Calculated properties

Within r²SCAN+rVV10, Ho(OH)$_2$Cl (space group P2$_1$/m) (remark: without LO-TO splitting) is found to have a top zone-centre optical mode of 3701 cm-1.
Within r²SCAN, Ba$_2$VO$_4$ (space group I4/mmm) (remark: without LO-TO splitting) is found to have a top zone-centre optical mode of 558 cm-1.
RuCoNiAl$_3$ (space group P4mm) was studied in GGA-PBEsol (remark: without LO-TO splitting), where its top zone-centre optical mode equals 394 cm-1.
Sb$_3$AlNAs$_3$ (space group Cm) ((001) in-plane biaxial strain of +3%, no out-of-plane cell relaxation) was studied in r²SCAN (remark: doubtful: it relaxed to a cell whose proportions differ from the given one's by over 8%; without LO-TO splitting), where its top zone-centre optical mode equals 687 cm-1.
Zr2VIn3 (space group R-3m) (on the lattice of Zr2VAl3) was studied in r²SCAN (remark: without LO-TO splitting), where its top zone-centre optical mode equals 420 cm-1.
Zr$_3$Cu (space group P4/mmm) was studied in r²SCAN (remark: without LO-TO splitting), where its top zone-centre optical mode equals 194 cm-1.
Within r²SCAN+rVV10, Sr$_3$GeO (space group Imma) (remark: without LO-TO splitting) is found to have a top zone-centre optical mode of 357 cm-1.
Within GGA-PBEsol, Mg3CdS4 (space group P-43m) (-2.25% uniaxial strain along [001]) (remark: without LO-TO splitting) is found to have a top zone-centre optical mode of 344 cm-1.
W$_4$GeC$_2$As (space group P$\bar{6}$m2) was studied in MACE-MPA-0 (machine-learned potential) (remark: without LO-TO splitting), where its top zone-centre optical mode equals 367 cm-1.
When unstrained Si (Fd-3m) is measured, the highest zone-centre phonon is 520 cm⁻¹ (Raman scattering). silicon (space group Ia$\bar{3}$) (under biaxial strain of -1% in the (001) plane) was studied in r²SCAN (remark: without LO-TO splitting), where its top zone-centre optical mode equals 475 cm-1.
SrOs2P2 (space group I4/mmm) was studied in r²SCAN (remark: without LO-TO splitting), where its top zone-centre optical mode equals 407 cm-1.
Within SevenNet-0 (machine-learned potential), Sc$_2$Ti$_3$Ir (space group R$\bar{3}$m) (remark: doubtful: it relaxed to a cell whose proportions differ from the given one's by over 8%; without LO-TO splitting) is found to have a top zone-centre optical mode of 212 cm-1.